Calculated properties

[r2SCAN+rVV10] ReCrCa2O6 (R-3, No. 148): unit cell volume (hexagonal axes, Z = 3) = 333.9 Å³
[EAM (force field)] D023 Al3Zr (I4/mmm, No. 139): unit cell volume = 295.6 Å³, number of formula units Z = 4, volume per atom = 18.48 Å³
[GGA-PBE] CoNiGeSi (Pmc21): volume of the conventional unit cell (8 atoms) = 101.8 Å³
[SCAN] Fe2AlSi (Fm-3m, No. 225): unit-cell volume = 169.6 Å³, number of formula units Z = 4
[r2SCAN+rVV10] InKRb2Br6 (P21/c, No. 14): volume of the unit cell = 704.4 Å³, number of atoms in the cell = 20, volume per atom = 35.22 Å³
[r²SCAN] Cr3Si-type AlMo3: unit cell volume = 121.3 Å³, number of formula units Z = 2
[GFN1-xTB (tight binding)] SnGe3 (R3m): conventional cell volume (hexagonal axes, 12 atoms) = 314.3 Å³
[r2SCAN+rVV10] Sn2MgNa2Se6 (C2/m, No. 12): unit cell volume = 550.4 Å³, number of atoms in the cell = 22
[r²SCAN] CrMo3Ru2 (R-3m): volume of the unit cell (hexagonal axes, 18 atoms) = 263.0 Å³, volume per atom = 14.61 Å³
[r2SCAN+D4] alpha-GeTe (R3m, No. 160): unit cell volume (hexagonal axes, Z = 3) = 167.9 Å³
[r²SCAN] L10 PtV: unit cell volume (Z = 1) = 28.40 Å³
[r²SCAN] SnSi3 (R3m): volume of the unit cell (hexagonal axes) = 281.8 Å³, number of formula units Z = 3, volume per atom = 23.49 Å³
[r2SCAN0] Mg4Nb2O9 (P-3c1): volume of the unit cell (Z = 2) = 316.8 Å³
[r²SCAN] ZnKAs (P-6m2, No. 187): unit cell volume = 79.11 Å³, number of formula units Z = 1
[PET-OMat-S (machine-learned potential)] HfBa2S2Se2 (I4/mmm, No. 139): unit cell volume = 409.7 Å³, number of atoms in the cell = 14
[PBE+D4] Li2CuSb (Fm-3m, No. 225): unit cell volume (16 atoms) = 244.8 Å³